Simulation summary

Co3 Hf4 Ir1 (space group #166) / r2SCAN meta-GGA (remark: metallic, and in good metals electrons carry most of the heat) / Pugh's ratio B/G 1.98 / P-wave velocity V_P 4.53 km/s / shear sound velocity 2.49 km/s / v_m 2.78 km/s / Debye characteristic temperature 325 K / minimum lattice thermal conductivity 0.82 W/m·K
C5H6BrClN4 (space group #15) / HSE06 hybrid DFT / calculated band-gap energy 4.32 eV
In8 Sn3 Sr3 (space group #71) / r2SCAN meta-GGA / ħω_p 3.64 eV / rms Fermi velocity ⟨v_F²⟩^(1/2) 6.74 ×10⁵ m/s / resistivity–mean free path product (ρλ) 26.8 ×10⁻¹⁶ Ω m² / minimum plasma frequency 3.13 eV / maximum Drude plasma frequency 4.15 eV / ρλ along the most favorable axis 21.4 ×10⁻¹⁶ Ω m²
Au2 Ba1 P4 (space group #70) / r2SCAN meta-GGA / electron effective mass along b 0.31 m_0 / conduction-band effective mass along a 0.41 m_0 / c-axis electron effective mass 0.60 m_0
Co5 Na1 S8 (space group #12) / r2SCAN meta-GGA / energy above hull (E_hull) 40 meV per atom / atomization energy per atom 4.02 eV per atom / crystallographic density D_x 4.32 g/cc
B2 ScRh / r2SCAN meta-GGA / modulus of rigidity (G) 65.0 GPa / Young's modulus (Y) 171 GPa / Poisson's ratio (μ) 0.31 / crystallographic density D_x 7.42 g/cc / bulk modulus (K) 151 GPa / universal anisotropy index A^U 0.08
Pt4 Sc1 Zn3 (space group #139) / r2SCAN meta-GGA / Fermi-level density of states g(E_F) in the presence of SOC 0.25 per eV per atom / E_coh (SOC) 4.45 eV per atom
Ge1 La2 Ni4 P3 (space group #99) / r2SCAN meta-GGA / D(E_F) 0.46 per eV per atom
Fm-3m Cu(100) on P-3m1 PtS2(0001) / r2SCAN+rVV10 / smallest cross-interface atomic separation 2.22 angstrom / interface dipole potential -0.69 eV
LiBC2O4F2·2H2O (space group #14) / r2SCAN with spin–orbit coupling / spin-orbit-induced spin splitting in the valence band 0.00 meV / k-linear spin-splitting coefficient of the valence band 0.00 eV Å / spin splitting of the conduction band 0.00 meV / conduction-band spin-splitting coefficient α 0.00 eV Å
Cu1 In3 La3 Pd2 (space group #189) / r2SCAN meta-GGA / electric field gradient V_zz at La -6.92 ×10²¹ V/m² / η_Q(La) 0.81 / magnitude of the La quadrupole coupling constant 34.5 MHz / La NQR frequency ν_NQR (highest line) 6.87 MHz / electric field gradient V_zz at Pd 15.3 ×10²¹ V/m² / η_Q(Pd) 0.00
Bi3SbS2Se4 (space group Pm) / HISS (remark: doubtful: it includes the strain energy of another functional's geometry) / E_mix (ref. Bi2SSe2 and Sb2SSe2, both R-3m) -2.781 meV per atom